Calculated properties

r2SCAN+rVV10 run on Ca₃GaSb₃ (calcium gallium antimonide) (#62), Sb-121 Mossbauer data finished: average Mössbauer isomer shift (IS) referenced to InSb = 0.94 mm/s